Computed values

[r2SCAN shifted to the HSE06 gap] BaCe2ZnN4 [No. 63]: index of refraction along a at a wavelength of 589 nm = 3.22, refractive index for 589 nm light polarised parallel to the b-axis = 3.17, refractive index n in the crystallographic c direction at λ = 589 nm = 3.15
[r2SCAN+U shifted to the HSE06 gap] SrCrF5 [No. 14]: refractive index n in the crystallographic c direction at λ = 589 nm = 1.46, refractive index n at 589 nm for polarisation normal to (100) = 1.48, refractive index for 589 nm light polarised parallel to the b-axis = 1.48
[r2SCAN shifted to the HSE06 gap + SOC] BiZr3F15 [No. 2]: n (λ = 589 nm, E at 40° to c) = 1.63, index of refraction at 20° to the a-axis for a wavelength of 589 nm = 1.64, index of refraction at 589 nm along a principal axis tilted 58° from b = 1.65
[r2SCAN shifted to the HSE06 gap] Cu(O2)(SeO3) [No. 14]: n (λ = 589 nm, E at 23° to c) = 1.91, refractive index for 589 nm light polarised parallel to the b-axis = 2.00, index of refraction at 41° to the a-axis for a wavelength of 589 nm = 2.11
[r2SCAN+rVV10 shifted to the HSE06 gap] C18H10F2N2O4 [No. 2]: index of refraction at 39° to the a-axis for a wavelength of 589 nm = 1.67, n (λ = 589 nm, E at 35° to c) = 2.35, n (λ = 589 nm, E at 55° to c) = 2.44
[r2SCAN shifted to the HSE06 gap] SrInPuO6 [No. 163]: ordinary refractive index at 589 nm = 2.26, refractive index n in the crystallographic c direction at λ = 589 nm = 2.11
[r2SCAN shifted to the HSE06 gap] Rb2LiAlH6 [P-3m1]: ordinary refractive index at 589 nm = 1.74, refractive index n in the crystallographic c direction at λ = 589 nm = 1.76
[r2SCAN shifted to the HSE06 gap] SrZrSi2O7 [No. 5]: refractive index n in the crystallographic c direction at λ = 589 nm = 1.73, refractive index for 589 nm light polarised parallel to the b-axis = 1.77, refractive index n at 589 nm for polarisation normal to (100) = 1.78
[r2SCAN+rVV10 shifted to the HSE06 gap] Cs3Li2Br3Cl2 [I4/mmm]: ordinary refractive index at 589 nm = 1.69, refractive index n in the crystallographic c direction at λ = 589 nm = 1.68
[r2SCAN+U shifted to the HSE06 gap] MnFe3Cr2(PO4)6 [No. 1]: n (λ = 589 nm, E at 41° to c) = 1.84, index of refraction at 589 nm along a principal axis tilted 53° from b = 1.86, index of refraction at 22° to the a-axis for a wavelength of 589 nm = 1.88
[r2SCAN+rVV10 shifted to the HSE06 gap] AuCN [P6mm]: ordinary refractive index at 589 nm = 3.28, refractive index n in the crystallographic c direction at λ = 589 nm = 2.68
[r2SCAN shifted to the HSE06 gap] Cs3La2YO6 [C2/m]: index of refraction at 589 nm for light polarized perpendicular to the ab-plane = 1.91, refractive index for 589 nm light polarised parallel to the b-axis = 1.97, index of refraction along a at a wavelength of 589 nm = 1.97
[r2SCAN+U shifted to the HSE06 gap] LaCeAl2O6 [No. 155]: ordinary refractive index at 589 nm = 2.02, refractive index n in the crystallographic c direction at λ = 589 nm = 2.01
[r2SCAN+rVV10 shifted to the HSE06 gap] CsNaTe [P4/nmm]: ordinary refractive index at 589 nm = 2.19, refractive index n in the crystallographic c direction at λ = 589 nm = 2.20
[r2SCAN+rVV10 shifted to the HSE06 gap] AgClO4·H2O [Pbca]: index of refraction along a at a wavelength of 589 nm = 1.67, refractive index for 589 nm light polarised parallel to the b-axis = 1.69, refractive index n in the crystallographic c direction at λ = 589 nm = 1.69
[r2SCAN shifted to the HSE06 gap] LiTl2Pu3O12 [No. 166]: ordinary refractive index at 589 nm = 2.61, refractive index n in the crystallographic c direction at λ = 589 nm = 2.26
[r2SCAN shifted to the HSE06 gap + SOC] CaBiAlO4 [No. 63]: index of refraction along a at a wavelength of 589 nm = 2.18, refractive index for 589 nm light polarised parallel to the b-axis = 2.26, refractive index n in the crystallographic c direction at λ = 589 nm = 2.30
[r2SCAN shifted to the HSE06 gap] ordered Na1.5Li0.5CeO3 [No. 12]: index of refraction at 589 nm for light polarized perpendicular to the ab-plane = 1.84, refractive index for 589 nm light polarised parallel to the b-axis = 1.97, index of refraction along a at a wavelength of 589 nm = 1.98
[r2SCAN+rVV10 shifted to the HSE06 gap] Ba2CaAl2As4 [C2/m]: refractive index for 589 nm light polarised parallel to the b-axis = 3.32, index of refraction at 19° to the a-axis for a wavelength of 589 nm = 3.62, n (λ = 589 nm, E at 38° to c) = 3.95
[r2SCAN+U shifted to the HSE06 gap] VP3O9 [No. 19]: index of refraction along a at a wavelength of 589 nm = 1.67, refractive index for 589 nm light polarised parallel to the b-axis = 1.63, refractive index n in the crystallographic c direction at λ = 589 nm = 1.66
[r2SCAN+rVV10 shifted to the HSE06 gap] K3Bi2TiTe6 [No. 12]: index of refraction at 589 nm for light polarized perpendicular to the ab-plane = 2.82, refractive index for 589 nm light polarised parallel to the b-axis = 3.32, index of refraction along a at a wavelength of 589 nm = 3.53
[r2SCAN+U+rVV10 shifted to the HSE06 gap] Li2FeI4 [No. 111]: ordinary refractive index at 589 nm = 1.97, refractive index n in the crystallographic c direction at λ = 589 nm = 1.95
[r2SCAN+rVV10 shifted to the HSE06 gap] C14H12BrNO [No. 2]: index of refraction at 589 nm along a principal axis tilted 22° from b = 1.58, index of refraction at 34° to the a-axis for a wavelength of 589 nm = 1.99, n (λ = 589 nm, E at 19° to c) = 2.15
[r2SCAN shifted to the HSE06 gap + SOC] BiNbO4 [No. 15]: n (λ = 589 nm, E at 22° to c) = 2.13, refractive index for 589 nm light polarised parallel to the b-axis = 2.60, index of refraction at 43° to the a-axis for a wavelength of 589 nm = 2.62